DFT results

| crystal | space group | functional | result |
|---|---|---|---|
| NaBa2O3 | Immm, No. 71 | GAM | conventional cell volume 236.1 Å³; number of atoms in the cell 12 |
| Ti3Sc5N8 | R-3m, No. 166 | r2SCAN+rVV10 | unit-cell volume (hexagonal axes) 503.0 Å³; number of atoms in the cell 48; volume per atom 10.48 Å³ |
| NiCo | R-3m, No. 166 | r²SCAN | unit cell volume (hexagonal axes) 63.54 Å³; number of atoms in the cell 6; volume per atom 10.59 Å³ |
| Mn4BaO8 | I4/m, No. 87 | r²SCAN | volume of the conventional unit cell (26 atoms) 283.7 Å³ |
| ZnCuSr2 | R3m, No. 160 | r2SCAN+rVV10 | cell volume V (hexagonal axes) 385.6 Å³; number of formula units Z 3 |
| InMo5V6 | Immm, No. 71 | SevenNet-l3i5 (machine-learned potential) | cell volume V 359.4 Å³; number of formula units Z 2; volume per atom 14.97 Å³ |
| FeLiCl4 | I-4, No. 82 | LDA | cell volume V 264.8 Å³; number of formula units Z 2 |
| MnCoPd2Pt8 | I4mm | MACE-MPA-0 (machine-learned potential) | conventional cell volume (Z = 2) 364.1 Å³; volume per atom 15.17 Å³ |
| Mg2SiGeO6 | Cm, No. 8 | AM05 | unit cell volume 196.9 Å³; number of formula units Z 2; volume per atom 9.845 Å³ |
| GeAs2Te4 | C2/m, No. 12 | r2SCAN+rVV10 | conventional cell volume (14 atoms) 401.4 Å³ |
| PbCdLi2 | Fm-3m, No. 225 | PET-OMat-S (machine-learned potential) | volume of the conventional unit cell (16 atoms) 322.9 Å³; volume per atom 20.18 Å³ |
| Bi2EuS4 | R-3m, No. 166 | r²SCAN | cell volume V (hexagonal axes, 21 atoms) 567.6 Å³ |